Calculated properties

When CsCl-type LaZn [Pm-3m] is calculated with AM05, the volume of the unit cell is 50.21 Å³ and the number of atoms in the cell is 2.

We ran MACE-MPA-0 (machine-learned potential) on hexagonal Al<sub>3</sub>PAs<sub>2</sub> [P6<sub>3</sub>mc] and found that its volume of the unit cell (12 atoms) is 270.6 Å³ and its volume per atom is 22.55 Å³.

When orthorhombic Ga<sub>7</sub>N<sub>3</sub>P<sub>3</sub>As [Imm2] is calculated with r2SCAN, the volume of the unit cell (Z = 2) is 457.0 Å³.

We ran r2SCAN+rVV10 on trigonal KAgTeBr<sub>6</sub> [P312] and found that its volume of the unit cell (Z = 1) is 307.8 Å³.

When rhombohedral TeSe<sub>2</sub> [R-3m] is calculated with rVV10, the volume of the unit cell (hexagonal axes) is 513.5 Å³ and the number of atoms in the cell is 18.

When tetragonal InAlP<sub>2</sub> [I-42d] is calculated with LAK, the volume of the unit cell is 375.7 Å³ and the number of formula units Z is 4.

We ran EAM (force field) on orthorhombic Ta<sub>7</sub>W [Cmmm] and found that its volume of the unit cell is 282.9 Å³ and its number of formula units Z is 2.

We ran PET-OMAD-S (machine-learned potential) on orthorhombic K<sub>2</sub>S<sub>3</sub> [Cmc2<sub>1</sub>] and found that its volume of the unit cell (20 atoms) is 522.3 Å³.

We ran PBEsol on triclinic Pd<sub>10</sub>SeS<sub>7</sub> [P1] and found that its volume of the unit cell is 297.7 Å³ and its number of formula units Z is 1.

When orthorhombic BiSeI [Pmmn] is calculated with r2SCAN+rVV10, the volume of the unit cell is 215.5 Å³ and the number of formula units Z is 2.

We ran PBEsol on hexagonal SmNd [P6<sub>3</sub>/mmc] and found that its volume of the unit cell (Z = 2) is 129.0 Å³ and its volume per atom is 32.24 Å³.

We ran r2SCAN on ZrRuSi [P-62m] and found that its volume of the unit cell (9 atoms) is 142.9 Å³ and its volume per atom is 15.88 Å³.